{"compound": "Zr3Ti", "space_group": "No. 25", "method": "rVV10", "remark": "doubtful", "mean carrier speed at the Fermi energy [10⁵ m/s]": 2.503}
{"compound": "SnAuSb", "space_group": "No. 216", "method": "DFT-PBEsol", "mean carrier speed at the Fermi energy [10⁵ m/s]": 6.884, "GH [GPa]": 11.29, "Young's modulus (Voigt–Reuss–Hill average) [GPa]": 32.35, "c11 [GPa]": 112.2, "c12 [GPa]": 63.62, "c44 [GPa]": 6.38}